DFT results

Within HSEsol, mcconnellite (copper(I) chromite) is found to have a volume of the conventional unit cell (hexagonal axes, Z = 3) of 127.2 Å³. rhombohedral InGa$_{2}$AlO$_{6}$ (No. 146) was studied in PBE, where its volume of the unit cell (hexagonal axes, 30 atoms) equals 315.3 Å³ and its volume per atom equals 10.51 Å³. Within r2SCAN, monoclinic Sn$_{2}$Si$_{3}$Ge (No. 8) is found to have a unit-cell volume of 299.3 Å³ and a number of atoms in the cell of 12. 1T-HfSe2 (P-3m1) was studied in PBE+D3(BJ), where its unit cell volume equals 72.63 Å³, its number of atoms in the cell equals 3 and its volume per atom equals 24.21 Å³. Within r2SCAN, orthorhombic Th$_{3}$Co$_{2}$Si$_{7}$ (No. 65) is found to have a cell volume V (Z = 2) of 428.6 Å³. 3C-carborundum was studied in PBE, where its volume of the conventional unit cell (8 atoms) equals 83.95 Å³. monoclinic In$_{2}$SnO$_{5}$ (No. 9) was studied in r2SCAN+rVV10, where its cell volume V (32 atoms) equals 409.9 Å³. BaCa2Mg (P4mm) was studied in PBEsol+D3, where its unit cell volume equals 156.4 Å³ and its number of formula units Z equals 1. DyMn4Cu5Pb2 (P4/mbm) was studied in PBE, where its cell volume equals 394.1 Å³ and its number of atoms in the cell equals 24. hexagonal TlLaTe$_{2}$ (No. 194) was studied in r2SCAN+rVV10, where its conventional cell volume (Z = 2) equals 300.5 Å³ and its volume per atom equals 37.56 Å³. orthorhombic YAl$_{3}$N$_{4}$ (No. 65) was studied in PBE, where its conventional cell volume equals 162.2 Å³ and its number of atoms in the cell equals 16. Within r2SCAN, Na2Cd2O3 (C2) is found to have a cell volume V (14 atoms) of 204.0 Å³.